Within SevenNet-l3i5 (machine-learned potential), Cu4Lu3YC4 (Pmm2) is found to have a conventional cell volume of 185.9 Å³ and a number of atoms in the cell of 12.

MoTa2W6Nb3 (Immm) was studied in HSE06, where its volume of the conventional unit cell (Z = 2) equals 394.9 Å³ and its volume per atom equals 16.45 Å³.

AlGaCu2Sr (P4/nmm) was studied in r2SCAN, where its unit cell volume equals 190.6 Å³, its number of atoms in the cell equals 10 and its volume per atom equals 19.06 Å³.

Li2CO3 (C2/m) was studied in RPBE, where its unit cell volume (Z = 4) equals 234.8 Å³.